Simulation summary

We ran r²SCAN+rVV10 on AtLi (space group P6₃/mmc) and found that its unit cell volume is 116.8 Å³ and its number of atoms in the cell is 4.